DFT results

Task: estimate the DFT (r2SCAN) result for triclinic Ca4MgAl2Si3O14 (No. 1).
Answer: elastic stiffness constant C24 -1.7 GPa, elastic stiffness constant C25 2.8 GPa, elastic stiffness constant C26 -4.2 GPa, elastic stiffness constant C34 -1.2 GPa, elastic stiffness constant C35 3.8 GPa and elastic stiffness constant C36 -0.4 GPa

Q: What does r2SCAN and HSE06 give for monoclinic ZnMnAl4Se8 (No. 5)?
A: The elastic stiffness constant C46 is 0.0 GPa.

Q: What does r2SCAN+rVV10 give for monoclinic Nd(NO3)(SO4)·3H2O (No. 11)?
A: The elastic stiffness constant C11 is 44.1 GPa, the elastic stiffness constant C12 is 29.7 GPa, the elastic stiffness constant C13 is 21.2 GPa, the elastic stiffness constant C22 is 124 GPa, the elastic stiffness constant C23 is 40.0 GPa and the elastic stiffness constant C33 is 65.2 GPa.

Q: What does DFT (r2SCAN) give for Ba2ScTaS6 (P21/c)?
A: The elastic stiffness constant C11 is 112 GPa, the elastic stiffness constant C12 is 59.4 GPa, the elastic stiffness constant C13 is 60.1 GPa, the elastic stiffness constant C22 is 114 GPa, the elastic stiffness constant C23 is 43.7 GPa and the elastic stiffness constant C33 is 131 GPa.

Q: What does r2SCAN+rVV10 give for monoclinic C8H10O5 (No. 4)?
A: The elastic stiffness constant C46 is -2.7 GPa.

Q: What does DFT (r2SCAN) give for monoclinic LaCuMgSe3 (No. 11)?
A: The elastic stiffness constant C11 is 77.7 GPa, the elastic stiffness constant C12 is 34.2 GPa, the elastic stiffness constant C13 is 44.2 GPa, the elastic stiffness constant C22 is 130 GPa, the elastic stiffness constant C23 is 38.2 GPa and the elastic stiffness constant C33 is 100 GPa.

Task: estimate the DFT (r2SCAN) result for tetragonal AgZn2AlO4 (No. 121).
Answer: elastic stiffness constant C11 186 GPa, elastic stiffness constant C12 140 GPa, elastic stiffness constant C13 126 GPa, elastic stiffness constant C33 143 GPa, elastic stiffness constant C44 40.6 GPa and elastic stiffness constant C66 59.0 GPa

Task: estimate the r2SCAN+rVV10 result for Mn(SCN)2 (C2/m).
Answer: elastic stiffness constant C44 10.6 GPa, elastic stiffness constant C55 3.8 GPa, elastic stiffness constant C66 13.1 GPa, elastic stiffness constant C15 0.0 GPa, elastic stiffness constant C25 1.1 GPa and elastic stiffness constant C35 0.7 GPa

Q: What does r2SCAN+rVV10 give for MnAsTe4 (P2/m)?
A: The elastic stiffness constant C46 is -5.8 GPa.

Q: What does r2SCAN+U give for beta-chromium phosphate?
A: The elastic stiffness constant C11 is 369 GPa, the elastic stiffness constant C12 is 99.9 GPa, the elastic stiffness constant C13 is 104 GPa, the elastic stiffness constant C22 is 199 GPa, the elastic stiffness constant C23 is 62.3 GPa and the elastic stiffness constant C33 is 184 GPa.

Q: What does DFT (r2SCAN) give for tetragonal Sc2VGaC (No. 123)?
A: The elastic stiffness constant C11 is 264 GPa, the elastic stiffness constant C12 is 18.3 GPa, the elastic stiffness constant C13 is 50.1 GPa, the elastic stiffness constant C33 is 313 GPa, the elastic stiffness constant C44 is 83.8 GPa and the elastic stiffness constant C66 is 61.8 GPa.

Q: What does DFT (r2SCAN) give for monoclinic SrZnAs2O7 (No. 14)?
A: The elastic stiffness constant C11 is 119 GPa, the elastic stiffness constant C12 is 50.6 GPa, the elastic stiffness constant C13 is 40.2 GPa, the elastic stiffness constant C22 is 106 GPa, the elastic stiffness constant C23 is 37.3 GPa and the elastic stiffness constant C33 is 89.1 GPa.

Q: What does DFT (r2SCAN) give for HfZr3O8 (P1)?
A: The elastic stiffness constant C11 is 395 GPa, the elastic stiffness constant C12 is 128 GPa, the elastic stiffness constant C13 is 140 GPa, the elastic stiffness constant C22 is 387 GPa, the elastic stiffness constant C23 is 105 GPa and the elastic stiffness constant C33 is 363 GPa.

Q: What does DFT (r2SCAN) give for monoclinic Sc6SbAs2P3 (No. 12)?
A: The elastic stiffness constant C46 is -9.0 GPa.

Q: What does DFT (r2SCAN) give for TiNb2Zn6 (P6/mmm)?
A: The elastic stiffness constant C11 is 264 GPa, the elastic stiffness constant C12 is 77.3 GPa, the elastic stiffness constant C13 is 78.2 GPa, the elastic stiffness constant C33 is 241 GPa and the elastic stiffness constant C44 is 99.8 GPa.

Q: What does DFT (r2SCAN) give for monoclinic AgGa4Al3 (No. 12)?
A: The elastic stiffness constant C46 is -9.3 GPa.

Task: estimate the DFT (r2SCAN) result for Zr2CuSi4 (Cmcm).
Answer: elastic stiffness constant C11 252 GPa, elastic stiffness constant C12 85.3 GPa, elastic stiffness constant C13 88.5 GPa, elastic stiffness constant C22 189 GPa, elastic stiffness constant C23 84.2 GPa and elastic stiffness constant C33 267 GPa

Q: What does DFT (r2SCAN) give for tetragonal Zr4RhZn (No. 123)?
A: The elastic stiffness constant C11 is 187 GPa, the elastic stiffness constant C12 is 96.1 GPa, the elastic stiffness constant C13 is 94.2 GPa, the elastic stiffness constant C33 is 154 GPa, the elastic stiffness constant C44 is 66.5 GPa and the elastic stiffness constant C66 is 43.5 GPa.

Task: estimate the DFT (r2SCAN) result for cubic CrZn6 (No. 225).
Answer: elastic stiffness constant C11 126 GPa, elastic stiffness constant C12 62.6 GPa and elastic stiffness constant C44 66.7 GPa

Task: estimate the DFT (r2SCAN) result for monoclinic Au4Ga2Bi3 (No. 12).
Answer: elastic stiffness constant C11 96.4 GPa, elastic stiffness constant C12 76.9 GPa, elastic stiffness constant C13 47.9 GPa, elastic stiffness constant C22 94.9 GPa, elastic stiffness constant C23 47.6 GPa and elastic stiffness constant C33 104 GPa

Q: What does DFT (r2SCAN) give for monoclinic SrGeV2O8 (No. 15)?
A: The elastic stiffness constant C46 is 6.4 GPa.

Q: What does DFT (r2SCAN) give for Co2Ni3Pt3 (Immm)?
A: The elastic stiffness constant C11 is 295 GPa, the elastic stiffness constant C12 is 215 GPa, the elastic stiffness constant C13 is 185 GPa, the elastic stiffness constant C22 is 303 GPa, the elastic stiffness constant C23 is 170 GPa and the elastic stiffness constant C33 is 339 GPa.

Task: estimate the DFT (r2SCAN) result for MnHf4N5 (I4/m).
Answer: elastic stiffness constant C11 492 GPa, elastic stiffness constant C12 146 GPa, elastic stiffness constant C13 128 GPa, elastic stiffness constant C33 547 GPa, elastic stiffness constant C44 144 GPa and elastic stiffness constant C66 163 GPa

Task: estimate the r2SCAN+rVV10 and r2SCAN result for monoclinic ordered Zr0.5Ti0.5S3 (No. 6).
Answer: elastic stiffness constant C46 1.1 GPa